Ta3TiC4 (R-3m) | MACE-MPA-0 (machine-learned potential) | conventional cell volume (hexagonal axes): 262.0 Å³ | number of atoms in the cell: 24
HgNbCl4 (P4/mcc) | r²SCAN+rVV10 | conventional cell volume (Z = 2): 293.0 Å³
Ca₂CdPd₂ (Immm, orthorhombic) | MACE-MPA-0 (machine-learned potential) | conventional cell volume: 233.4 Å³ | number of atoms in the cell: 10
SSe₇W₄ (Cm, monoclinic) | PET-MAD-S 1.6+D3(BJ) (machine-learned potential) | conventional cell volume: 491.4 Å³ | number of formula units Z: 2
As₂NiPt (P3̄m1, trigonal) | PBEsol | conventional cell volume (4 atoms): 62.56 Å³ | volume per atom: 15.64 Å³
N3Cl (Cmc21) | r²SCAN+D3(BJ) | conventional cell volume: 271.4 Å³ | number of formula units Z: 4
rocksalt titanium nitride | r²SCAN+SOC | conventional cell volume: 75.82 Å³ | number of atoms in the cell: 8
RbCu2I3 (Cmcm) | r²SCAN+rVV10 | conventional cell volume (Z = 4): 793.4 Å³ | volume per atom: 33.06 Å³
Si₃Ti₂ (Immm, orthorhombic) | r2SCAN | conventional cell volume: 147.0 Å³ | number of formula units Z: 2
CORb (I4/mmm, tetragonal) | r2SCAN | conventional cell volume (Z = 4): 221.8 Å³
ZrGa2-type Al₂Ti | EAM (force field) | conventional cell volume: 205.5 Å³ | number of atoms in the cell: 12
Ag2Pt3Cu3 (R-3m) | EAM (force field) | conventional cell volume (hexagonal axes): 332.8 Å³ | number of atoms in the cell: 24
AuIn₂Pd₂Sb (R3̄m, rhombohedral) | optPBE-vdW | conventional cell volume (hexagonal axes): 388.5 Å³ | number of atoms in the cell: 18
cubic perovskite lead hafnate | PBE | conventional cell volume (Z = 1): 71.60 Å³
RuZn (P4/nmm, tetragonal) | r2SCAN | conventional cell volume (Z = 2): 54.00 Å³
NbCu3 (Pm-3m) | HSE12 | conventional cell volume: 55.91 Å³ | number of atoms in the cell: 4
MoNbSi₅Ti (P4/mmm, tetragonal) | SOGGA | conventional cell volume: 112.8 Å³ | number of atoms in the cell: 8
CuI₆K₂Lu (Fm3̄m, cubic) | PBEsol | conventional cell volume: 1500 Å³ | number of formula units Z: 4 | volume per atom: 37.49 Å³
AgAl₅Cu (P6̄m2, hexagonal) | PBE | conventional cell volume: 224.0 Å³ | number of formula units Z: 2
AlB4N4P (R3m) | BEEF-vdW | conventional cell volume (hexagonal axes): 241.3 Å³ | number of atoms in the cell: 30 | volume per atom: 8.045 Å³
Ca4Mg3Al5 (P63/mmc) | r²SCAN+rVV10 | conventional cell volume: 560.6 Å³ | number of atoms in the cell: 24
Bi₂Ca (Cmcm, orthorhombic) | PBEsol | conventional cell volume: 358.0 Å³ | number of formula units Z: 4 | volume per atom: 29.83 Å³
AlIn₂N₄Y (P4̄2m, tetragonal) | optB86b-vdW | conventional cell volume: 118.6 Å³ | number of formula units Z: 1
KAgTe (P4/nmm) | LDA | conventional cell volume: 166.7 Å³ | number of formula units Z: 2
TiNbNi2Cu (Ama2) | MACE-MPA-0 (machine-learned potential) | conventional cell volume (40 atoms): 559.3 Å³
Cd4ZnHgS3Te3 (Cm) | PBEsol | conventional cell volume (24 atoms): 676.5 Å³ | volume per atom: 28.19 Å³
RaIrNiSe6 (P-6m2) | r2SCAN (remark: doubtful: the cell's symmetry or starting geometry may have kept it from a lower structure) | conventional cell volume: 240.9 Å³ | number of formula units Z: 1
Ga₂InP₃ (P3m1, trigonal) | MACE-MPA-0 (machine-learned potential) | conventional cell volume (Z = 1): 137.0 Å³
B2 AuCd | PBE | conventional cell volume: 38.93 Å³ | number of formula units Z: 1 | volume per atom: 19.47 Å³
CdZnS2 (Pmn21) | r2SCAN | conventional cell volume: 178.3 Å³ | number of atoms in the cell: 8
ordered Sn₀.₂₅Si₀.₇₅ (P3m1, trigonal) | LDA | conventional cell volume (4 atoms): 92.07 Å³
BiHgLaO (P4/nmm, tetragonal) | r2SCAN | conventional cell volume: 193.8 Å³ | number of formula units Z: 2 | volume per atom: 24.22 Å³